Simulation summary

We ran r2SCAN+rVV10 on LaInO3 (100) covered by Sn (100) and found that its spacing is 2.05 Å. We ran r2SCAN on Pu3BiH3 (Pm-3n) and found that its states at the Fermi level per eV per atom of its element (Pu 6d) is 0.20, its states at the Fermi level per eV per atom of its element (Pu 5f) is 2.07, its states at the Fermi level per eV per atom of its element (Bi 6s) is 0.005, its states at the Fermi level per eV per atom of its element (Bi 6p) is 0.086 and its states at the Fermi level per eV per atom of its element (H 1s) is 0.006. We ran r2SCAN on YAu2Sn (P63/mmc) and found that its states at the Fermi level per eV per atom of its element (Y 4d) is 0.62, its states at the Fermi level per eV per atom of its element (Au 5d) is 0.097, its states at the Fermi level per eV per atom of its element (Sn 5s) is 0.046 and its states at the Fermi level per eV per atom of its element (Sn 5p) is 0.51. When a S monovacancy (V_S) in Ba2GeS4 (No. 62) (site 4c at 0.19 0.25 0.41) is calculated with r2SCAN+rVV10 with HSE06 band edges (remark: further charges may be stable; The perfect crystal gains by a distortion that a defect or a carrier set off in another calculation, so it is probably unstable at 0 K, and these numbers are for the undistorted form; From another starting structure this defect rearranged the whole cell, so a lower form exists, its energies are upper limits, and its levels may be wrong), the emission width at 300 K (electron capture at charge +1) is 0.56 eV. When a C atom occupying an O lattice site adjacent to a Ca atom occupying a Ga lattice site (C_O–Ca_Ga) in monoclinic Ga2O3 is calculated with r2SCAN (remark: the host may rearrange around C_O–Ca_Ga(+1)), the transition level above valence band (+1/0) is 2.00 eV. When BiScRuO6 (P-31c) is calculated with r2SCAN, the plasma frequency is 1.51 eV, the rms Fermi velocity is 3.16 ×10⁵ m/s, the resistivity times mean free path is 79.4 ×10⁻¹⁶ Ω m², the lowest plasma frequency is 1.43 eV, the highest plasma frequency is 1.55 eV and the resistivity times mean free path along best axis is 76.1 ×10⁻¹⁶ Ω m². We ran PBEsol on SrTaP2O8 (No. 12) (+1% biaxial strain in the (001) plane) and found that its lattice constant a is 8.323 Å, its lattice constant b is 5.376 Å, its lattice constant c is 7.316 Å, its density is 4.656 g/cm³, its mean distance to the nearest neighbour is 1.661 Å and its shortest distance from P to its first shell of neighbours is 1.508 Å. When Pd8SnGe2 (Immm) is calculated with r2SCAN, the interband ε2 (3 eV) is 9.1 and the interband ε2 (5 eV) is 6.3. We ran r2SCAN-L on TiPt2Se3Te3 (No. 157) (+1.2% biaxial strain in the (0001) plane) and found that its density of states within about 0.2 eV of the Fermi level is 0.129 states/eV per atom. When LaCoN (No. 131) is calculated with r2SCAN, the quadrupole coupling size (Co) is 81.5 MHz, the highest NQR line (Co) is 17.2 MHz, the field gradient Vzz (N) is 0.64 ×10²¹ V/m², the field gradient's asymmetry (N) is 0.46, the quadrupole coupling size (N) is 0.314 MHz and the highest NQR line (N) is 0.272 MHz. We ran r2SCAN on Ag2ZnF4 (No. 55) and found that its elastic constant (C44) is 18.0 GPa, its elastic constant (C55) is 14.1 GPa and its elastic constant (C66) is 19.5 GPa. When Tl2(C2H2O4)(C2O4) (No. 14) is calculated with r2SCAN+rVV10, the energy above hull is 81 meV/atom, the cohesive energy is 5.06 eV/atom, the density is 4.96 g/cm³ and the formation energy with spin-orbit coupling is -1.101 eV/atom. When CaV(CO3)2 (No. 148) (at 600 K) is calculated with r2SCAN+U, the lattice thermal conductivity is 3.6 W/(m K), the isotopically pure lattice thermal conductivity is 3.6 W/(m K), the lattice thermal conductivity in 100 nm grains is 3.0 W/(m K), the lattice thermal diffusivity is 1.1 mm²/s, the isochoric heat capacity is 3.12 MJ/(m³ K) and the heat capacity weighted anharmonic linewidth percent of frequency is 3.7. When the (110) surface of K3H5P4O14 (C2/c) (ending in H (out of KHPO2) over half a plane of O, HPO, K, O, O, O, half a plane of O, HPO, KPO2 (out of KHPO2) and O, from the bulk band edges) is calculated with r2SCAN, the surface ionization energy is 6.82 eV. When NbSb2 (20-1) covered by TaS2 (0001) is calculated with r2SCAN+rVV10, the work of separation is 0.642 J/m², the shortest distance across is 2.60 Å and the contact potential is 1.26 eV. When Mn2GaO6 (P42/mnm) is calculated with r2SCAN, the volume is 9.4 Å³/atom. We ran r2SCAN+rVV10 on defect chalcopyrite ZnGa2Te4 (I-4) and found that its electron effective mass is 0.40 m_e. When Ti3Ni4Sb4 (No. 121) (at 300 K) is calculated with r2SCAN, the cubic forces at classical thermal displacements percent of harmonic is 14, the four phonon percent of heat carrying phonons scattering is 2 and the tunnelling percent of conductivity is 1. When Ge3P4 (P-43m) is calculated with r2SCAN, the bulk over shear modulus is 1.32, the longitudinal sound speed is 5.69 km/s, the transverse sound speed is 3.49 km/s, the mean sound speed is 3.85 km/s, the Debye temperature is 420 K and the minimum lattice thermal conductivity is 0.94 W/(m K). When La4CNCl2 (No. 10) is calculated with r2SCAN, the width of hyperbolic range is 0.31 eV and the mean interband ε2 from 800 to 2500 nm is 17. We ran r2SCAN shifted to the HSE06 gap on Al2SeO6 (Pnnm) and found that its onset of direct absorption at 1 per μm is 5.36 eV, its theoretical onset above band gap is 0.54 eV, its onset of direct absorption at 10 per μm is 5.78 eV, its direct absorption at 589 nm is 0.00 per μm and its efficiency of an ideal solar cell 0.5 μm thick by direct absorption is 0.0 %. We ran r2SCAN on the (101) surface plane of Pt8Al21 (No. 88) (terminated by Al over PtAl3, Pt, Al, PtAl and 4 Al) and found that its tensile surface stress averaged over directions is 2.1 N/m. We ran r2SCAN with spin-orbit coupling in second variation on Sc3Fe8Al (No. 160) and found that its orbital moment of the most magnetic atom in r2SCAN is 0.040 μB. We ran r2SCAN on RaSrP6 (Cm) and found that its distance to the next valence band is 1.14 eV. We ran r2SCAN+rVV10 on NaCl (110) covered by Fe (110) and found that its spacing is 2.52 Å. When BaSbS2F (No. 129) is calculated with r2SCAN, the theoretical least direct gap is 0.47 eV and the theoretical band gap with spin-orbit coupling is 0.39 eV. When ordered ZnTe0.2Se0.8 (No. 119) is calculated with r2SCAN (remark: signs depend on the cell's orientation), the Pockels coefficient (r51) is 2.67 pm/V and the Pockels coefficient (r13) is 2.64 pm/V. When Hg2GeSe4 (No. 82) is calculated with r2SCAN+rVV10, the elastic constant (C11) is 58.4 GPa, the elastic constant (C12) is 38.4 GPa, the elastic constant (C13) is 28.6 GPa, the elastic constant (C33) is 46.2 GPa, the elastic constant (C44) is 22.0 GPa and the elastic constant (C66) is 33.3 GPa. We ran PBEsol on ZrGe2 (No. 63) and found that its density of states within about 0.4 eV of the Fermi level is 0.287 states/eV per atom. We ran r2SCAN on ordered Ba0.5Sr0.5ZnSi (No. 164) and found that its interband ε2 (3 eV) is 10 and its interband ε2 (5 eV) is 7.2. We ran r2SCAN+rVV10 on CsHoCdTe3 (Cmcm) (at 300 K) and found that its median speed (heat carriers along the best direction) is 1.1 km/s and its median lifetime (heat carriers along the best direction) is 12 ps. We ran r2SCAN on Ba2PN3 (No. 2) and found that its rms displacement at 298 K (Ba, a) is 0.104 Å, its rms displacement at 298 K (Ba, b) is 0.096 Å, its rms displacement at 298 K (Ba, c) is 0.095 Å, its rms displacement at 298 K (P, a) is 0.080 Å, its rms displacement at 298 K (P, b) is 0.079 Å and its rms displacement at 298 K (P, c) is 0.070 Å.